{"compound": "Ni2Ge (nickel germanide)", "space_group": "P6_3/mmc, #194", "method": "DFT-r2SCAN", "cell volume (6 atoms) [Å³]": 69.09}
{"compound": "Zn2NBr", "space_group": "Pna2_1, #33", "method": "DFT-PBEsol", "cell volume [Å³]": 279.9, "number of atoms in the cell": 16}
{"compound": "CaFeMnP2 (calcium iron manganese phosphide)", "space_group": "I-4m2, #119", "method": "DFT-r2SCAN", "cell volume (10 atoms) [Å³]": 147.2}
{"compound": "BiLa4AsS2", "space_group": "P2/m, #10", "method": "r²SCAN+rVV10", "cell volume (8 atoms) [Å³]": 231.7}
{"compound": "GaScO3", "space_group": "P3m1", "method": "WC", "cell volume (5 atoms) [Å³]": 54.19}
{"compound": "CoAlO3 (cobalt aluminum oxide)", "space_group": "R3c, #161", "method": "r²SCAN+U", "cell volume (hexagonal axes, 30 atoms) [Å³]": 255.3, "volume per atom [Å³]": 8.510}
{"compound": "intermetallic Rb2Au3Tl", "space_group": "Pmma, #51", "method": "DFT-r2SCAN", "cell volume (12 atoms) [Å³]": 356.5, "volume per atom [Å³]": 29.71}
{"compound": "CoNi3Al3Si (cobalt nickel aluminum silicide)", "space_group": "P1, #1", "method": "DFT-r2SCAN", "cell volume [Å³]": 92.80, "number of atoms in the cell": 8, "volume per atom [Å³]": 11.60}
{"compound": "Al2B4N5As", "space_group": "Cm, #8", "method": "r²SCAN+rVV10", "remark": "doubtful: the cells may differ in a second way, such as a distortion that only some of them made, so their differences needn't come from the stated change", "cell volume (24 atoms) [Å³]": 223.2}
{"compound": "Mg3Cs4GeI12", "space_group": "R-3m, #166", "method": "r²SCAN+rVV10", "cell volume (hexagonal axes) [Å³]": 2419, "number of formula units Z": 3, "volume per atom [Å³]": 40.31}
{"compound": "La2ScAlO6 (lanthanum scandium aluminum oxide)", "space_group": "P4/mmm, #123", "method": "DFT-PBEsol", "cell volume [Å³]": 119.2, "number of atoms in the cell": 10}
{"compound": "MnGeO3", "space_group": "C2/c, #15", "method": "DFT-PBEsol", "remark": "not the ground state", "cell volume (40 atoms) [Å³]": 470.4, "volume per atom [Å³]": 11.76}
{"compound": "ZrSiO4", "space_group": "F-43m, #216", "method": "DFT-PBEsol", "cell volume [Å³]": 558.4, "number of formula units Z": 4, "volume per atom [Å³]": 23.27}
{"compound": "Cu3BiS4 (copper bismuth sulfide)", "space_group": "I-42m, #121", "method": "PET-MAD-S 1.6 (machine-learned potential)", "cell volume (Z = 2) [Å³]": 323.7, "volume per atom [Å³]": 20.23}
{"compound": "intermetallic PtAuAg10", "space_group": "Cm, #8", "method": "DFT-PBEsol", "cell volume (24 atoms) [Å³]": 396.9, "volume per atom [Å³]": 16.54}
{"compound": "Sb2Se3", "space_group": "P-3m1, #164", "method": "HSE06+D3(BJ)", "cell volume (Z = 1) [Å³]": 129.5}
{"compound": "Al4NAs2P", "space_group": "P3m1, #156", "method": "DFT-HSE06", "cell volume [Å³]": 151.0, "number of atoms in the cell": 8, "volume per atom [Å³]": 18.88}
{"compound": "Th4As5S3", "space_group": "P4mm, #99", "method": "r²SCAN+rVV10", "cell volume (Z = 1) [Å³]": 273.4}
{"compound": "Ru", "space_group": "Fm-3m, #225", "method": "BLYP", "cell volume (4 atoms) [Å³]": 57.89}
{"compound": "B2 CdAg", "method": "DFT-PBEsol", "cell volume (Z = 1) [Å³]": 36.20}
{"compound": "SrMgAg5", "space_group": "I-4m2", "method": "r²SCAN+D3(BJ)-ATM", "cell volume [Å³]": 284.9, "number of atoms in the cell": 14}
{"compound": "Rh6Al6Si2Ge", "space_group": "R-3", "method": "DFT-r2SCAN", "cell volume (hexagonal axes, Z = 3) [Å³]": 673.2}
{"compound": "Hf2TiN4 (hafnium titanium nitride)", "space_group": "P2/c, #13", "method": "DFT-r2SCAN", "cell volume [Å³]": 174.3, "number of atoms in the cell": 14}
{"compound": "RbEuS2 (rubidium europium sulfide)", "space_group": "R-3m, #166", "method": "DFT-PBE", "cell volume (hexagonal axes, Z = 3) [Å³]": 352.3}